First-principles data

| Compound | Space group | System | Functional | Remark | Result |
|---|---|---|---|---|---|
| Ba3Sn2S7 | P21/c | - | r2SCAN+rVV10 | - | single-crystal elastic constant C11 61.9 GPa; single-crystal elastic constant C12 22.5 GPa; single-crystal elastic constant C13 22.4 GPa; single-crystal elastic constant C22 46.6 GPa; single-crystal elastic constant C23 27.1 GPa; single-crystal elastic constant C33 60.3 GPa |
| CoPd₂Zr | No. 123 | - | GGA-PBEsol | - | V/N 14.6 Å3/atom |
| Ti2N on Ge(001) | - | - | r²SCAN | - | interface energy 0.96 J m-2 |
| Zn₄AsS₂Br | No. 82 | - | HSE | - | calculated energy band gap 2.64 eV |
| Ru₂Si/F-terminated diamond(110) | - | - | r2SCAN with HSE06 band edges | this method failed its lab check | Schottky barrier Φn 1.11 eV; Schottky barrier Φp 4.18 eV |
| Pb2NbO2(SeO3)2Cl | P21 | O on Cl's site | r2SCAN with HSE06 band edges | further charges may be stable | PL FWHM (300 K, electron capture, initial charge 0) 0.61 eV |
| KC4N3 | P-1 | - | HSE | - | calculated energy band gap 5.11 eV |
| MAX-phase Ti₂GaN(0001)/hexagonal AlN(0001)A, lattice match 2 | - | - | r2SCAN+rVV10 | this method failed a lab check: work of separation | W_sep 4.69 J m-2 |
| F-43m InP(110) on P42/mnm TiO2(110) | - | - | r2SCAN+rVV10 | - | W_sep 0.452 J m-2; shortest interfacial contact distance 1.61 Å; interfacial dipole -0.878 eV |
| La5YGe4 | P21/m | - | r²SCAN | the magnetic order is undecided | total magnetic moment per atom 0.00 μB/atom |
| AlRb₂H₂F₃ | No. 65 | - | r²SCAN | - | electron effective mass along a 1.0 m_e; me*[001] 1.5 m_e; b-axis electron effective mass 2.5 m_e |
| AuCs₅Br₄ | No. 139 | - | PET-OMat-S (machine-learned potential) | without LO-TO splitting | maximum zone-center phonon frequency (no LO-TO splitting) 86 1/cm |
| BiAgCaO₄ | No. 82 | - | MACE-MPA-0 (machine-learned potential) | doubtful: the cell is unstable against strain in DFT | G_VRH 6.14 GPa; E_VRH 17.30 GPa; elastic modulus C11 34.32 GPa; elastic modulus C12 27.84 GPa; elastic modulus C13 30.09 GPa; elastic modulus C33 41.73 GPa |
| AlCu₃La₂ | No. 194 | - | r²SCAN | - | average QTAIM atomic volume of La 22.4 Å^3; average QTAIM atomic volume of Cu 19.0 Å^3; average QTAIM atomic volume of Al 14.6 Å^3 |
| In₈AgPt₆ | No. 148 | - | r²SCAN | - | shear modulus 41.5 GPa; tensile modulus 112 GPa; Poisson ratio (ν) 0.35; crystal density 12.2 g cm⁻³; B 124 GPa; A^U 0.38 |
| Pmmn RuB2(001) on P42/mnm GeO2(110) | - | - | r2SCAN+rVV10 with HSE06 band edges | this method failed a lab check: a barrier's change between two metals on one substrate | Schottky barrier Φn 0.557 eV; Schottky barrier Φp 3.19 eV |